r²SCAN with HSE06's shift gives amorphous Si71Al23B6 oxide (remark: a learned potential made the glass) a calculated Tauc band gap of 6.993 eV and a n at 633 nm of 1.498.